Calculated properties

Task: estimate the r2SCAN meta-GGA result for vanadium monoxide (VO) [P63/mmc].
Answer: ρ 5.26 g cm⁻³ and atomization energy per atom 5.64 eV atom⁻¹
In experiments on VO (Fm-3m), the density is 5.76 g/cm³ (288 to 298 K) and the cohesive energy is 1195 kJ/mol (heats of formation).

Task: estimate the HSE06@PBE result for zinc-blende beryllium sulfide (under an applied pressure of 3 GPa).
Answer: theoretical band gap 4.00 eV
Experiment gives BeS (F-43m) at ambient pressure a band gap of 5.5 eV.

Task: estimate the r2SCAN meta-GGA result for Pb2CdF6 [P21/c].
Answer: magnetization M 0.00 Bohr magnetons per atom

Task: estimate the vdW-DF-cx result for Li2RhAl [F-43m] (same cell size and shape as Li2RhGa).
Answer: N(E) within ~0.2 eV of E_F 0.331 states/eV per atom and average Fermi velocity 7.809 10⁵ m/s